First-principles data

At the r²SCAN+U+rVV10 level, AgVBr4 (C2/c, No. 15) shows a unit-cell volume of 637.7 Å³, a number of atoms in the cell of 24 and a volume per atom of 26.57 Å³.

At the DFT-PBEsol level, FrNa2Ag3Sb2 (R-3m, No. 166) shows a volume of the unit cell (hexagonal axes) of 707.6 Å³ and a number of formula units Z of 3.

At the WC level, Ca3SeO6 (R-3) shows a cell volume V (hexagonal axes, Z = 3) of 371.7 Å³ and a volume per atom of 12.39 Å³.

At the DFT-r2SCAN level, Tl6WO12 (R-3, No. 148) shows a volume of the conventional unit cell (hexagonal axes) of 776.9 Å³ and a number of atoms in the cell of 57.

According to DFT-HSE06, Na6O2ClBr (Cmmm, No. 65) has a volume of the unit cell of 370.9 Å³ and a number of formula units Z of 2.

At the DFT-r2SCAN level, CsRbHgTe (P4_222, No. 93) shows a volume of the unit cell of 686.3 Å³, a number of formula units Z of 4 and a volume per atom of 42.89 Å³.

At the MACE-MPA-0 (machine-learned potential) level, MnNi5 (Cmmm) shows a unit cell volume of 135.1 Å³ and a number of atoms in the cell of 12.

According to DFT-PBEsol, Lu3GaC2F4 (Cm, No. 8) (remark: doubtful: two programs disagree under PBEsol) has a unit cell volume (Z = 2) of 300.1 Å³ and a volume per atom of 15.00 Å³.

At the MACE-MPA-0 (machine-learned potential) level, WTaGe2Si2 (P4/mmm, No. 123) shows a cell volume V of 89.00 Å³ and a number of formula units Z of 1.

At the MACE-MPA-0 (machine-learned potential) level, Zr3Co2PdAl3 (P-62m, No. 189) shows a unit cell volume (9 atoms) of 147.9 Å³ and a volume per atom of 16.43 Å³.

According to HISS, CdCN2 (I-42d, No. 122) has a conventional cell volume of 536.0 Å³, a number of formula units Z of 8 and a volume per atom of 16.75 Å³.

At the DFT-r2SCAN level, MnOs4Ga (P-3m1, No. 164) shows a volume of the conventional unit cell (6 atoms) of 84.42 Å³ and a volume per atom of 14.07 Å³.

At the HSEsol level, RbBa2SiO4F (I4/mcm, No. 140) shows a cell volume V of 590.8 Å³ and a number of atoms in the cell of 36.

According to rev-vdW-DF2, AsH (P2_1/m, No. 11) has a unit-cell volume (4 atoms) of 68.01 Å³ and a volume per atom of 17.00 Å³.

At the DFT-r2SCAN level, MgNbN2 (R-3m, No. 166) shows a unit-cell volume (hexagonal axes) of 125.2 Å³ and a number of formula units Z of 3.

At the DFT-PBEsol level, Ag2InBS4 (I-4) shows a unit cell volume of 313.4 Å³ and a number of atoms in the cell of 16.

At the DFT-HSE06 level, Ca2Nb2SnGe (Cmcm, No. 63) shows a volume of the unit cell of 564.9 Å³ and a number of formula units Z of 4.

At the DFT-r2SCAN level, Cu2ZnGa (Fm-3m, No. 225) shows a unit-cell volume of 203.8 Å³ and a number of atoms in the cell of 16.

According to DFT-HSE06, Cu2ZnSiSe2S2 (P1, No. 1) has a unit-cell volume of 158.9 Å³ and a number of atoms in the cell of 8.

At the DFT-r2SCAN level, Y4Ag4Se3STe4 (Pm, No. 6) shows a conventional cell volume of 431.1 Å³, a number of formula units Z of 1 and a volume per atom of 26.95 Å³.

At the DFT-r2SCAN level, Y3CuSiSe7 (P6_3, No. 173) shows a volume of the unit cell (Z = 2) of 555.6 Å³.

At the rVV10 level, In2NP (P-3m1, No. 164) shows a volume of the unit cell of 71.19 Å³ and a number of atoms in the cell of 4.

According to r²SCAN+U, Li2AlCrO4 (P2/m, No. 10) has a volume of the conventional unit cell (Z = 1) of 67.04 Å³.

According to DFT-r2SCAN, Y2CF2 (R-3m, No. 166) has a conventional cell volume (hexagonal axes, 30 atoms) of 449.1 Å³ and a volume per atom of 14.97 Å³.

According to MACE-MPA-0 (machine-learned potential), SnSiGe2O8 (C2, No. 5) has a unit cell volume of 406.1 Å³ and a number of formula units Z of 2.

According to GAM, Ga5P2Sb3 (R3m) has a volume of the conventional unit cell (hexagonal axes) of 812.3 Å³ and a number of atoms in the cell of 30.

At the MACE-MPA-0 (machine-learned potential) level, Cu2HgSiS4 (I-42m) shows a volume of the unit cell of 317.1 Å³, a number of atoms in the cell of 16 and a volume per atom of 19.82 Å³.

At the DFT-r2SCAN level, MgAl2SiN4 (I-42m, No. 121) shows a unit cell volume of 167.5 Å³ and a number of atoms in the cell of 16.

At the DFT-PBE level, Ta2O5 (Cmmm, No. 65) shows a unit-cell volume of 193.6 Å³ and a number of atoms in the cell of 14.

At the r²SCAN+rVV10 level, CaCoSi (P4/nmm, No. 129) shows a volume of the conventional unit cell (6 atoms) of 112.5 Å³.

At the r²SCAN+D3(BJ) level, Al4Se3S (P3m1, No. 156) shows a conventional cell volume of 192.4 Å³, a number of atoms in the cell of 8 and a volume per atom of 24.05 Å³.

According to DFT-r2SCAN, MgTiTaN3 (P6_3mc, No. 186) has a unit cell volume of 119.9 Å³ and a number of formula units Z of 2.